Calculated properties

Sc₂As in Ccce, #68 by r2SCAN meta-GGA -> conventional cell volume (36 atoms) 751.3 Å³
MnNi₈Zn₃N₃ in P4/mmm, #123 by r2SCAN meta-GGA -> conventional cell volume 157.8 Å³, number of atoms in the cell 15
NbSi₃C₄ in Cm, #8 by GFN1-xTB (tight binding) -> cell volume V (Z = 2) 190.4 Å³
Ba7CaLa16Cu4Pt4O40 in P1 by r²SCAN+U -> cell volume V 1116 Å³, number of atoms in the cell 72
Ni₂Rh₆Pd in C2/m, #12 by r2SCAN meta-GGA -> volume of the unit cell 240.1 Å³, number of atoms in the cell 18, volume per atom 13.34 Å³
Ra₄S₃O in C2/m, #12 by HSE06 hybrid DFT -> conventional cell volume 509.4 Å³, number of atoms in the cell 16, volume per atom 31.84 Å³
RuIr in P6̄m2, #187 by PET-OMAD-S (machine-learned potential) -> cell volume (2 atoms) 27.31 Å³
YSbTe in P4/nmm, #129 by r2SCAN meta-GGA -> conventional cell volume 169.9 Å³, number of atoms in the cell 6